Y₄Pd₂Zn₅ (space group P2/m) by DFT (r2SCAN) → 4d orbital population per Y atom (occupied states) 2.4, centroid of the occupied Y 4d PDOS (EF = 0) -2.03 eV, 4d orbital population per Pd atom (occupied states) 9.3, centroid of the occupied Pd 4d PDOS (EF = 0) -3.63 eV, 3d orbital population per Zn atom (occupied states) 10, centroid of the occupied Zn 3d PDOS (EF = 0) -7.27 eV
PdPt3Sb8 (space group R-3) by DFT (r2SCAN) → 4d orbital population per Pd atom (occupied states) 9.2, centroid of the occupied Pd 4d PDOS (EF = 0) -3.84 eV, 5d orbital population per Pt atom (occupied states) 8.9, centroid of the occupied Pt 5d PDOS (EF = 0) -3.98 eV, 5s orbital population per Sb atom (occupied states) 1.7, centroid of the occupied Sb 5s PDOS (EF = 0) -9.40 eV
HgMn₃I₈ (space group R3̄m) by r2SCAN+U+rVV10 → 5d orbital population per Hg atom (occupied states) 10, centre of gravity of the occupied Hg 5d states with respect to the top of the valence band -6.26 eV, 3d orbital population per Mn atom (occupied states) 5.2, centre of gravity of the occupied Mn 3d states with respect to the top of the valence band -3.90 eV, 5p orbital population per I atom (occupied states) 5.5, centre of gravity of the occupied I 5p states with respect to the top of the valence band -1.89 eV
C₁₂H₁₆N₂O₄ (space group P1̄) by r2SCAN+rVV10 → 2p orbital population per N atom (occupied states) 2.7, centre of gravity of the occupied N 2p states with respect to the top of the valence band -6.79 eV
Ni₇GeP₂ (space group I4/mmm) by DFT (r2SCAN) → 3p orbital population per P atom (occupied states) 3.9, centroid of the occupied P 3p PDOS (EF = 0) -5.91 eV
PbAl2SiO6 (space group C2/c) by DFT (r2SCAN) → 6s orbital population per Pb atom (occupied states) 1.9, centre of gravity of the occupied Pb 6s states with respect to the top of the valence band -4.99 eV, 6p orbital population per Pb atom (occupied states) 0.8, centre of gravity of the occupied Pb 6p states with respect to the top of the valence band -2.57 eV, 3p orbital population per Al atom (occupied states) 0.7, centre of gravity of the occupied Al 3p states with respect to the top of the valence band -3.57 eV
Ti₃ReRh₂ (space group P4/mmm) by DFT (r2SCAN) → 3d orbital population per Ti atom (occupied states) 2.8, centroid of the occupied Ti 3d PDOS (EF = 0) -2.72 eV, 5d orbital population per Re atom (occupied states) 6.1, centroid of the occupied Re 5d PDOS (EF = 0) -2.63 eV, 4d orbital population per Rh atom (occupied states) 8.3, centroid of the occupied Rh 4d PDOS (EF = 0) -3.58 eV
K₂AgMnBr₅ (space group Cmc2₁) by r2SCAN+U+rVV10 → 3p orbital population per K atom (occupied states) 6.0, centre of gravity of the occupied K 3p states with respect to the top of the valence band -12.19 eV, 4d orbital population per Ag atom (occupied states) 9.9, centre of gravity of the occupied Ag 4d states with respect to the top of the valence band -1.97 eV, 3d orbital population per Mn atom (occupied states) 5.2, centre of gravity of the occupied Mn 3d states with respect to the top of the valence band -3.36 eV
SrCu₄S₃ (space group Cmcm) by DFT (r2SCAN) → 3d orbital population per Cu atom (occupied states) 9.8, centre of gravity of the occupied Cu 3d states with respect to the top of the valence band -2.73 eV, 3p orbital population per S atom (occupied states) 5.1, centre of gravity of the occupied S 3p states with respect to the top of the valence band -4.17 eV
ZnGe2F6 (space group C2/c) by DFT (r2SCAN) → 3d orbital population per Zn atom (occupied states) 10, centre of gravity of the occupied Zn 3d states with respect to the top of the valence band -4.05 eV, 4s orbital population per Ge atom (occupied states) 1.7, centre of gravity of the occupied Ge 4s states with respect to the top of the valence band -3.72 eV, 4p orbital population per Ge atom (occupied states) 0.9, centre of gravity of the occupied Ge 4p states with respect to the top of the valence band -3.46 eV
Cs₅InPb₈ (space group R3̄m) by DFT (r2SCAN) → 5p orbital population per Cs atom (occupied states) 6.0, centre of gravity of the occupied Cs 5p states with respect to the top of the valence band -9.99 eV, 5s orbital population per In atom (occupied states) 1.2, centre of gravity of the occupied In 5s states with respect to the top of the valence band -4.91 eV, 5p orbital population per In atom (occupied states) 1.9, centre of gravity of the occupied In 5p states with respect to the top of the valence band -3.04 eV
Mn2As (space group Pm) by DFT (r2SCAN) → 3d orbital population per Mn atom (occupied states) 5.6, centroid of the occupied Mn 3d PDOS (EF = 0) -3.33 eV, 4s orbital population per As atom (occupied states) 1.7, centroid of the occupied As 4s PDOS (EF = 0) -12.59 eV, 4p orbital population per As atom (occupied states) 4.2, centroid of the occupied As 4p PDOS (EF = 0) -4.73 eV
MnRhGa₂ (space group P4/mmm) by DFT (r2SCAN) → 3d orbital population per Mn atom (occupied states) 5.6, centroid of the occupied Mn 3d PDOS (EF = 0) -3.03 eV, 4d orbital population per Rh atom (occupied states) 8.4, centroid of the occupied Rh 4d PDOS (EF = 0) -2.90 eV, 4s orbital population per Ga atom (occupied states) 1.1, centroid of the occupied Ga 4s PDOS (EF = 0) -7.72 eV
K₃Ag₂O₄ (space group Cmcm) by DFT (r2SCAN) → 3p orbital population per K atom (occupied states) 5.9, centre of gravity of the occupied K 3p states with respect to the top of the valence band -13.38 eV, 4d orbital population per Ag atom (occupied states) 9.2, centre of gravity of the occupied Ag 4d states with respect to the top of the valence band -4.59 eV, 2p orbital population per O atom (occupied states) 5.1, centre of gravity of the occupied O 2p states with respect to the top of the valence band -2.60 eV
Cs3Ge2Br7 (space group I4/mmm) by r2SCAN+rVV10 → 5p orbital population per Cs atom (occupied states) 6.0, centre of gravity of the occupied Cs 5p states with respect to the top of the valence band -8.47 eV, 4s orbital population per Ge atom (occupied states) 1.9, centre of gravity of the occupied Ge 4s states with respect to the top of the valence band -7.17 eV, 4p orbital population per Ge atom (occupied states) 1.7, 4p orbital population per Br atom (occupied states) 5.5
Zr₂PdGa₃ (space group P6₃/mmc) by DFT (r2SCAN) → 4p orbital population per Ga atom (occupied states) 2.3, centroid of the occupied Ga 4p PDOS (EF = 0) -3.57 eV
TaRh₄Pt₂ (space group P1) by DFT (r2SCAN) → 5d orbital population per Ta atom (occupied states) 3.7, centroid of the occupied Ta 5d PDOS (EF = 0) -3.54 eV, 4d orbital population per Rh atom (occupied states) 8.2, centroid of the occupied Rh 4d PDOS (EF = 0) -2.85 eV, 5d orbital population per Pt atom (occupied states) 8.8, centroid of the occupied Pt 5d PDOS (EF = 0) -3.98 eV
SrMgPdSi₂ (space group I4̄m2) by DFT (r2SCAN) → 4d orbital population per Pd atom (occupied states) 9.4, centroid of the occupied Pd 4d PDOS (EF = 0) -3.11 eV, 3p orbital population per Si atom (occupied states) 3.6, centroid of the occupied Si 3p PDOS (EF = 0) -2.47 eV
La3Ni4 (space group Immm) by DFT (r2SCAN) → 5d orbital population per La atom (occupied states) 2.3, centroid of the occupied La 5d PDOS (EF = 0) -2.14 eV, 4f orbital population per La atom (occupied states) 0.2, centroid of the occupied La 4f PDOS (EF = 0) -1.68 eV, 3d orbital population per Ni atom (occupied states) 8.9, centroid of the occupied Ni 3d PDOS (EF = 0) -1.87 eV
C12H12Ag2CoN8 (space group P-421c) by r2SCAN+rVV10 → 4d orbital population per Ag atom (occupied states) 9.7, centre of gravity of the occupied Ag 4d states with respect to the top of the valence band -3.12 eV, 3d orbital population per Co atom (occupied states) 7.3, centre of gravity of the occupied Co 3d states with respect to the top of the valence band -1.83 eV, 2p orbital population per C atom (occupied states) 2.7, centre of gravity of the occupied C 2p states with respect to the top of the valence band -5.36 eV
Y₃Ni₁₉B₁₀ (space group C2/m) by DFT (r2SCAN) → 4d orbital population per Y atom (occupied states) 2.2, centroid of the occupied Y 4d PDOS (EF = 0) -3.47 eV, 3d orbital population per Ni atom (occupied states) 8.8, centroid of the occupied Ni 3d PDOS (EF = 0) -2.44 eV, 2p orbital population per B atom (occupied states) 2.8, centroid of the occupied B 2p PDOS (EF = 0) -4.62 eV
Ba₂In₄GaGe₃ (space group P4̄m2) by DFT (r2SCAN) → 5p orbital population per Ba atom (occupied states) 5.9, centroid of the occupied Ba 5p PDOS (EF = 0) -14.43 eV, 5s orbital population per In atom (occupied states) 1.2, centroid of the occupied In 5s PDOS (EF = 0) -5.80 eV, 5p orbital population per In atom (occupied states) 2.0, centroid of the occupied In 5p PDOS (EF = 0) -3.89 eV
RhV₃Te₈ (space group C2/m) by r2SCAN+rVV10 → 5p orbital population per Te atom (occupied states) 4.2, centroid of the occupied Te 5p PDOS (EF = 0) -2.87 eV
Na₃Bi₂USe₆ (space group C2/m) by r2SCAN+rVV10 → 4p orbital population per Se atom (occupied states) 4.8, centre of gravity of the occupied Se 4p states with respect to the top of the valence band -3.45 eV